Simulation summary

Compound  Symmetry  System  Method  Remark  Result
mullite-type Bi<sub>2</sub>Fe<sub>4</sub>O<sub>9</sub>  -  (100) slab  r²SCAN+U  -  E<sub>surf</sub> 0.9 J m⁻²
Sc<sub>3</sub>GeSe<sub>2</sub>  Immm, #71  ε_[100] = -1.5%, uniaxial  MACE-MPA-0 (machine-learned potential)  -  E<sub>strain</sub> 1.485 meV per atom; uniaxial stress σ (positive in tension) -1.545 GPa
Mo3CrB4  Amm2  -  r2SCAN meta-GGA  -  optical reflectivity R at 450 nm 48 %; optical reflectivity R at 550 nm 57 %; optical reflectivity R at 633 nm 59 %; optical reflectivity R at 650 nm 59 %
cubic LaTiO3  Pm-3m  -  r²SCAN+U  -  ΔH<sub>f</sub> -3.5 eV/atom
amorphous Si70Zr21B9 oxynitride with 16% N  -  -  r2SCAN meta-GGA  a learned potential made the glass  static relative permittivity 6.87
SrCaN (strontium calcium nitride)  C2/m, #12  -  r2SCAN meta-GGA  -  ħω_p 2.7 eV; RMS Fermi speed 0.51 ×10⁶ m/s; DOS at E<sub>F</sub> summed over both spin channels 0.28 per eV per atom; λ 0.09; λ<sub>tr</sub> 0.06; phonon energy at 50% of the integrated transport EPC strength λ<sub>tr</sub> 23 meV
intermetallic ScTiCo<sub>2</sub>  Fm-3m, #225  double counting: fixed, bands: pbesol, kelvin: 600  PBEsol+DMFT at 600 K with a fixed double counting, paramagnetic  -  gap in the paramagnetic DMFT spectral function 0.0 eV; DFT+DMFT mass enhancement factor 1.61; coefficient of the T-linear electronic heat capacity per formula unit in DMFT 18.1 mJ/(mol K²); DMFT persistent local moment 0.37 Bohr magnetons; maximum instantaneous local moment along a single axis (DMFT) 1.62 Bohr magnetons
La8PtZn2  C2/m  -  r2SCAN meta-GGA  -  incompressibility 38 GPa